Calculated properties

crystal  symmetry  theory  remark  RPBE electric double-layer capacitance [μF/cm²]  RPBE potential of zero charge U_PZC [V]
Bi2 In1 Se4  R-3m  RPBE  on (0001)  13.6  -0.05